Computed values

[DFT (r2SCAN)] In3AlP2Sb2 (Amm2): unit cell volume (32 atoms) = 918.3 Å³, volume per atom = 28.70 Å³
[PET-OMat-S (machine-learned potential)] LaNi2Si2 (I4/mmm): unit cell volume = 163.4 Å³, number of atoms in the cell = 10
[DFT (PBE)] YTlO3 (R32): unit cell volume (hexagonal axes, 30 atoms) = 451.2 Å³, volume per atom = 15.04 Å³
[DFT (r2SCAN)] Ta3MoC4 (Pm-3m): unit cell volume (Z = 1) = 87.44 Å³, volume per atom = 10.93 Å³
[DFT (PBE)] In3Ga2AlP6 (P3m1): unit cell volume = 283.3 Å³, number of formula units Z = 1, volume per atom = 23.61 Å³
[PET-MAD-S 1.6 (machine-learned potential)] Li3YAs2 (P-3m1): unit cell volume (6 atoms) = 104.9 Å³
[r2SCAN+D3(BJ)] Ni5AsSe2 (Fmmm): unit cell volume (Z = 4) = 456.1 Å³
[DFT (PBEsol)] Ga2AlN3 (Cmc2_1): unit cell volume = 265.4 Å³, number of formula units Z = 4, volume per atom = 11.06 Å³
[r2SCAN+U] Tutton salt Tl2Ni(SeO4)2·6H2O: unit cell volume = 703.7 Å³, number of atoms in the cell = 62
[DFT (r2SCAN)] Er6Cu16Al7 (Fm-3m): unit cell volume = 1801 Å³, number of formula units Z = 4
[r2SCAN+rVV10] CoCl2 (P-3m1): unit cell volume (Z = 1) = 61.17 Å³
[PBE+D3(BJ)] InGaSeTe (Cm): unit cell volume (16 atoms) = 485.9 Å³, volume per atom = 30.37 Å³